First-principles data

- AgZnVS3O in P1, #1: BLYP (remark: doubtful: it includes the strain energy of another functional's geometry) formation energy referenced to the I-4 phases of AgZnVO4 and AgZnVS4 -9.121 meV atom⁻¹